formula, symmetry, theory, result
SnZrBaO5, I-4m2, DFT-r2SCAN, volume of the unit cell 2269 Å³; number of formula units Z 20; volume per atom 14.18 Å³
Cd4Mg2SeTe5, Pmm2, PBEsol+D3(BJ), volume of the unit cell 377.5 Å³; number of atoms in the cell 12
GaZn2Y, Cmcm, DFT-r2SCAN, volume of the unit cell 291.1 Å³; number of atoms in the cell 16; volume per atom 18.20 Å³
SnSiS4, P2, PBE+D3, volume of the unit cell 445.6 Å³; number of atoms in the cell 18
ZnMn3Ca4, Pmm2, MACE-MPA-0 (machine-learned potential), volume of the unit cell 208.1 Å³; number of formula units Z 1; volume per atom 26.01 Å³
Ba3Sr, Fm-3m, DFT-PBEsol, volume of the unit cell 902.5 Å³; number of formula units Z 4
PbS, P4/m, DFT-r2SCAN, volume of the unit cell 526.9 Å³; number of atoms in the cell 18
AlMoCo4, F-43m, EAM (force field), volume of the unit cell 318.1 Å³; number of formula units Z 4